First-principles data

According to HSE, K2NaBi [P63/mmc] has a lowest optical phonon at the zone centre (negative if imaginary) of 32.37 cm⁻¹.
According to GGA-PBEsol, BaIn4GeSi2 [P4/mmm] has a lowest optical phonon at the zone centre (negative if imaginary) of 35.55 cm⁻¹.
At the GGA-PBEsol level, YPtAl [P-62m] shows a lowest optical phonon at the zone centre (negative if imaginary) of 83.13 cm⁻¹, a resistivity from phonons at 300 K (in the basal plane) of 77.61 μΩ cm, a resistivity from phonons at 300 K (along c) of 24.46 μΩ cm, an electron-phonon coupling constant λ of 0.510 and an electrons' mean free path at 300 K of 3.851 nm.
At the HSE level, K4CuP2S8 [P-1] shows a lowest optical phonon at the zone centre (negative if imaginary) of 43.85 cm⁻¹.
At the r²SCAN level, ordered Cd0.4Hg0.2Zn0.4Se [R3m] shows a lowest optical phonon at the zone centre (negative if imaginary) of 20.92 cm⁻¹ and a mean lattice thermal conductivity at 300 K of 1.609 W/(m K).
According to r²SCAN, Ta2In [I4/mmm] has a lowest optical phonon at the zone centre (negative if imaginary) of 145.0 cm⁻¹.
According to r²SCAN, CaMnSi2O6 [R-3] (-3% uniaxial deformation along [11-20], cell otherwise fixed) has a lowest optical phonon at the zone centre (negative if imaginary) of 127.7 cm⁻¹.
At the GGA-PBEsol level, zirconium silicate (ZrSiO4) [P63mc] shows a lowest optical phonon at the zone centre (negative if imaginary) of 20.16 cm⁻¹.
According to r²SCAN, Li2HgSnSeTe3 [Cm] (+1.6% uniaxial strain along [010]) has a lowest optical phonon at the zone centre (negative if imaginary) of 32.16 cm⁻¹.
According to rev-vdW-DF2, silica (SiO2) [P6322] has a lowest optical phonon at the zone centre (negative if imaginary) of 96.74 cm⁻¹.
According to PET-MAD-S 1.6 (machine-learned potential), La2Rh3Ag [R-3m] has a lowest optical phonon at the zone centre (negative if imaginary) of 44.78 cm⁻¹.
According to HSE, ordered Na0.5Li0.5AuPbTe2 [P2] (-3% strain applied along the [100] axis) has a lowest optical phonon at the zone centre (negative if imaginary) of 24.85 cm⁻¹.